DFT results

With r2SCAN meta-GGA, we obtain for lithium monophosphide (P21/c, #14) a unit cell volume of 250.6 Å³, a number of formula units Z of 8 and a volume per atom of 15.66 Å³.
Calculations on gamma-TiAl (P4/mmm) with DFT (PBEsol) yield a unit cell volume (2 atoms) of 31.56 Å³.
With r2SCAN meta-GGA, we obtain for Sn2Ge5Si5 (P1, #1) a unit cell volume (12 atoms) of 280.9 Å³.
With r2SCAN meta-GGA, we obtain for MgFeAg2 (Pmma) a unit cell volume of 520.3 Å³ and a number of atoms in the cell of 32.
With DFT (PBEsol), we obtain for ZrFeBC (P4/nmm, #129) (remark: not the ground state) a volume of the unit cell of 84.28 Å³, a number of formula units Z of 2 and a volume per atom of 10.53 Å³.
With HSE06 hybrid DFT, we obtain for Sr2NiZnN (P4/mmm) a unit cell volume (Z = 1) of 105.8 Å³.
With r2SCAN+rVV10, we obtain for indium arsenide (P4/nmm, #129) a cell volume (Z = 2) of 96.88 Å³ and a volume per atom of 24.22 Å³.
With rev-vdW-DF2, we obtain for SrSmGaO4 (Pna21, #33) a conventional cell volume (28 atoms) of 367.9 Å³.
With DFT-LDA, we obtain for Ca3MgSe4 (Pm-3m, #221) a unit cell volume of 187.5 Å³ and a number of atoms in the cell of 8.
Calculations on ordered YSc0.5In0.5N2 (C2/m, #12) with PET-OMat-S (machine-learned potential) yield a volume of the conventional unit cell (32 atoms) of 432.8 Å³.
Calculations on Nb3Mo3NiAl (Pmm2, #25) with DFT-LDA yield a volume of the unit cell of 121.1 Å³ and a number of formula units Z of 1.
With DFT (PBEsol), we obtain for NbRhSb (F-43m, #216) a cell volume V (Z = 4) of 231.5 Å³ and a volume per atom of 19.29 Å³.
Calculations on Cs2K4Co2O5 (P42/mnm) with PBE+U yield a cell volume V of 565.0 Å³ and a number of formula units Z of 2.
Calculations on Hf3TiCN3 (I4mm) with DFT (PBEsol) yield a conventional cell volume (Z = 2) of 178.8 Å³ and a volume per atom of 11.18 Å³.
Calculations on Cs2RbAgF6 (Fm-3m, #225) with r2SCAN meta-GGA yield a volume of the conventional unit cell (40 atoms) of 832.4 Å³ and a volume per atom of 20.81 Å³.
With r2SCAN meta-GGA, we obtain for Cu2CdGeSe2Te2 (P1, #1) a cell volume V (Z = 1) of 206.4 Å³.
With DFT (PBEsol), we obtain for ordered CsCl0.5Br0.5 (C2/m, #12) a unit-cell volume of 698.4 Å³ and a number of atoms in the cell of 16.
With r2SCAN meta-GGA, we obtain for Cs2MnSe4 (I-42d, #122) a conventional cell volume of 1015 Å³ and a number of atoms in the cell of 28.
With r2SCAN meta-GGA, we obtain for ThRuI (P-3m1, #164) a cell volume V of 191.5 Å³ and a number of formula units Z of 2.
With DFT (PBEsol), we obtain for ordered GeS0.4Se0.6 (I4/mmm, #139) a unit cell volume of 410.6 Å³, a number of atoms in the cell of 20 and a volume per atom of 20.53 Å³.
Calculations on Mn3Ni3AsP2 (P-62m, #189) with PET-OMat-S (machine-learned potential) (remark: not the ground state) yield a cell volume (Z = 1) of 108.7 Å³ and a volume per atom of 12.08 Å³.
Calculations on Ba2MgCd4Al3 (P-4m2) with DFT (PBEsol) yield a conventional cell volume (10 atoms) of 256.2 Å³.
Calculations on In2GaSb3 (Imm2, #44) with PET-MAD-S 1.6 (machine-learned potential) yield a volume of the unit cell of 394.3 Å³, a number of atoms in the cell of 12 and a volume per atom of 32.86 Å³.
Calculations on VIr3 (Pm-3m) with r2SCAN meta-GGA yield a conventional cell volume of 55.29 Å³, a number of formula units Z of 1 and a volume per atom of 13.82 Å³.